Simulation summary

crystal	symmetry	functional	result
NbAs	I41md	SOGGA11	unit cell volume (Z = 4) 142.1 Å³
ZnMgSSe	P63mc, hexagonal	PET-OMat-S (machine-learned potential)	unit cell volume 187.4 Å³; number of formula units Z 2
NaMn2F7	C2/c	GGA-PBE	unit cell volume (Z = 4) 613.6 Å³; volume per atom 15.34 Å³
Ti8CN4	P-4m2, tetragonal	r²SCAN	unit cell volume (13 atoms) 152.0 Å³
Cd8SeSTe6	Cm, monoclinic	PET-OMAD-S (machine-learned potential)	unit cell volume 1029 Å³; number of formula units Z 2
hexagonal sodium antimonide	P63/mmc, hexagonal	WC	unit cell volume 234.7 Å³; number of atoms in the cell 8
PtMgTe	F-43m, cubic	r2SCAN+rVV10	unit cell volume (Z = 4) 253.7 Å³
NaY2RuO6	P21/c	r²SCAN	unit cell volume 242.6 Å³; number of atoms in the cell 20
Zn3CdSe4	R3m, rhombohedral	r²SCAN	unit cell volume (hexagonal axes) 580.1 Å³; number of formula units Z 3; volume per atom 24.17 Å³
SnInLa2	P4/mmm, tetragonal	PET-MAD-S 1.6 (machine-learned potential)	unit cell volume 121.5 Å³; number of formula units Z 1; volume per atom 30.37 Å³
Ga2Co5FeTi4	Amm2, orthorhombic	GGA-PBE	unit cell volume 310.8 Å³; number of atoms in the cell 24
rock-salt ScS	Fm-3m	r²SCAN	unit cell volume (8 atoms) 141.3 Å³
InNi9Y2	Cmmm, orthorhombic	r²SCAN	unit cell volume (24 atoms) 339.6 Å³; volume per atom 14.15 Å³
Ca2SiTe4	Cmmm, orthorhombic	GGA-PBEsol	unit cell volume 462.9 Å³; number of formula units Z 2; volume per atom 33.07 Å³
Co2Rh3Ti3	Pbam, orthorhombic	GGA-PBE	unit cell volume (16 atoms) 219.5 Å³
cubic Ti3Sb	-	GGA-PBEsol	unit cell volume (8 atoms) 136.7 Å³